Calculated properties

- Ti6AlGe (P-6m2): r2SCAN conventional cell volume (8 atoms) 129.8 Å³
- Cu₂GaGe (R3̄m): r2SCAN unit cell volume (hexagonal axes) 359.8 Å³, number of atoms in the cell 24, volume per atom 14.99 Å³
- SrCa₂(OH)F₅ (P3m1): r2SCAN cell volume (10 atoms) 132.8 Å³
- SeOCl₂ (P1̄): r2SCAN+D4 volume of the unit cell 199.4 Å³, number of atoms in the cell 8, volume per atom 24.93 Å³
- InAlPAs (Pmm2): PBE unit cell volume 297.5 Å³, number of formula units Z 3
- W (Fm-3m): PBE unit-cell volume 65.71 Å³, number of atoms in the cell 4
- In₅GaSe₃S₃ (Cm): MACE-MPA-0+D3(BJ) (machine-learned potential) cell volume (Z = 2) 670.0 Å³
- zinc-blende silicon carbide: revPBE volume of the conventional unit cell 85.49 Å³, number of atoms in the cell 8
- KMg₄Sb₃ (R3̄m): PBEsol+D3 unit-cell volume (hexagonal axes) 701.6 Å³, number of formula units Z 3
- siderite (FeCO3) (R-3c): PET-OMATPES (a learned potential that was trained on r2SCAN), at its own relaxed structure and not DFT's conventional cell volume (hexagonal axes) 287.4 Å³, number of formula units Z 6
- zinc-blende indium phosphide (F4̄3m): HSE06 conventional cell volume 205.4 Å³, number of atoms in the cell 8
- LuHf₂Zr (P6̄m2): MACE-MPA-0 (machine-learned potential) cell volume V (4 atoms) 96.32 Å³
- CsKNO₈Br (I4̄m2): PBE cell volume V (Z = 2) 445.4 Å³
- Pm2SnI2 (R-3m): optB86b-vdW volume of the unit cell (hexagonal axes, Z = 3) 545.7 Å³
- Hf₂CO (R3̄m): SevenNet-l3i5 (machine-learned potential) volume of the unit cell (hexagonal axes, 12 atoms) 150.0 Å³
- KBi₂ (Fd3̄m): PBE unit-cell volume (Z = 8) 885.6 Å³
- Sr₂ZrTiO₆ (I4/m): rigid-ion Morse (force field) cell volume V (20 atoms) 262.0 Å³
- Na2CdSnSe4 (Pc): r2SCAN+rVV10 conventional cell volume 485.4 Å³, number of formula units Z 2
- Cs₂AgAu (R3̄m): PBE cell volume V (hexagonal axes) 652.7 Å³, number of atoms in the cell 12, volume per atom 54.39 Å³
- Al₃PAs₂ (Pmm2): PET-OMat-S+D3(BJ) (machine-learned potential) cell volume (Z = 2) 262.6 Å³, volume per atom 21.88 Å³
- KCe₃Br₈ (C2/m): r2SCAN+U cell volume (48 atoms) 1976 Å³
- LaYCuZn (F4̄3m): PBEsol unit-cell volume 363.7 Å³, number of formula units Z 4
- BaMg₂P₂ (P3̄m1): PET-MAD-S 1.6+D3(BJ) (machine-learned potential) cell volume V 123.3 Å³, number of atoms in the cell 5
- Rb3BAs2 (C2/c): r2SCAN volume of the conventional unit cell (24 atoms) 836.9 Å³, volume per atom 34.87 Å³
- Zr7SnO16 (P-1): r2SCAN unit cell volume 566.4 Å³, number of atoms in the cell 48
- CdZnSSe (R3m): PBE+D3(BJ) unit cell volume (hexagonal axes, 12 atoms) 288.5 Å³
- Zr₄In₂N (I4₁/amd): r2SCAN volume of the unit cell 547.4 Å³, number of atoms in the cell 28
- Sr3Cu4Ge4 (Immm): r2SCAN unit cell volume (22 atoms) 458.9 Å³, volume per atom 20.86 Å³
- In2CrTe6 (P21/c): r2SCAN+rVV10 unit-cell volume (Z = 2) 563.2 Å³, volume per atom 31.29 Å³
- BaSrFe2Rh2P4 (C222): r2SCAN unit cell volume 365.6 Å³, number of formula units Z 2, volume per atom 18.28 Å³
- La3PtGe3 (C2/m): r2SCAN cell volume V 708.4 Å³, number of formula units Z 4
- SrTiO3 (R-3): HSE06 volume of the unit cell (hexagonal axes, Z = 6) 394.9 Å³, volume per atom 13.16 Å³